Rb₂BaMo₂O₈ (R-3m), conduction-band electrons by HSE06 with spin–orbit coupling → Seebeck coefficient at 900 K (doping 1e+18 per cm³) -815 μV/K, Seebeck coefficient at 900 K (doping 1e+19 per cm³) -617 μV/K, Seebeck coefficient at 900 K (doping 1e+20 per cm³) -419 μV/K, Seebeck coefficient at 900 K (doping 1e+21 per cm³) -223 μV/K
double perovskite Ba2ScNbO6 (Fm-3m), electrons by r2SCAN with spin–orbit coupling → Seebeck coefficient at 900 K (doping 1e+18 per cm³) -768 μV/K, Seebeck coefficient at 900 K (doping 1e+19 per cm³) -570 μV/K, Seebeck coefficient at 900 K (doping 1e+20 per cm³) -372 μV/K, Seebeck coefficient at 900 K (doping 1e+21 per cm³) -179 μV/K
La₃Au₃Bi₄ (I-43d), conduction-band electrons by r2SCAN with spin–orbit coupling (remark: The undoped crystal's own electrons and holes change the coefficient by 10 μV/K or more up to 10¹⁹ per cm³ at 600 K and up to 10²⁰ at 900 K, and the second set's often at heavier doping and lower temperature too. Those values hang on the gap, and on giving electrons and holes the same relaxation time. r2SCAN usually makes a gap too narrow. HSE06 gives these bands a gap of 0.49 eV) → Seebeck coefficient at 900 K (doping 1e+18 per cm³) -188 μV/K, Seebeck coefficient at 900 K (doping 1e+19 per cm³) -209 μV/K, Seebeck coefficient at 900 K (doping 1e+20 per cm³) -236 μV/K, Seebeck coefficient at 900 K (doping 1e+21 per cm³) -95 μV/K
potassium tetraperoxoniobate (K₃Nb(O₂)₄) (I-42m), conduction-band electrons by r2SCAN with spin–orbit coupling → Seebeck coefficient at 900 K (doping 1e+18 per cm³) -748 μV/K, Seebeck coefficient at 900 K (doping 1e+19 per cm³) -550 μV/K, Seebeck coefficient at 900 K (doping 1e+20 per cm³) -352 μV/K, Seebeck coefficient at 900 K (doping 1e+21 per cm³) -153 μV/K
Ba₃Ti₃O₆(BO₃)₂ (P-62m), conduction-band electrons by HSE06 with spin–orbit coupling → Seebeck coefficient at 900 K (doping 1e+18 per cm³) -681 μV/K, Seebeck coefficient at 900 K (doping 1e+19 per cm³) -483 μV/K, Seebeck coefficient at 900 K (doping 1e+20 per cm³) -286 μV/K, Seebeck coefficient at 900 K (doping 1e+21 per cm³) -96 μV/K
HfSeS (P3m1), conduction-band electrons by HSE06 with spin–orbit coupling → Seebeck coefficient at 900 K (doping 1e+18 per cm³) -744 μV/K, Seebeck coefficient at 900 K (doping 1e+19 per cm³) -552 μV/K, Seebeck coefficient at 900 K (doping 1e+20 per cm³) -355 μV/K, Seebeck coefficient at 900 K (doping 1e+21 per cm³) -167 μV/K
ordered Sr₀.₂₅Ca₀.₇₅Te (Cmmm), mobile holes (h⁺) by HSE06 with spin–orbit coupling → Seebeck coefficient at 900 K (doping 1e+18 per cm³) 594 μV/K, Seebeck coefficient at 900 K (doping 1e+19 per cm³) 397 μV/K, Seebeck coefficient at 900 K (doping 1e+20 per cm³) 208 μV/K, Seebeck coefficient at 900 K (doping 1e+21 per cm³) 69 μV/K
Zr₃Ni₂Pd₂Sb₄ (Pm), mobile holes (h⁺) by HSE06 with spin–orbit coupling → Seebeck coefficient at 900 K (doping 1e+18 per cm³) -23 μV/K, Seebeck coefficient at 900 K (doping 1e+19 per cm³) -23 μV/K, Seebeck coefficient at 900 K (doping 1e+20 per cm³) -21 μV/K, Seebeck coefficient at 900 K (doping 1e+21 per cm³) -4 μV/K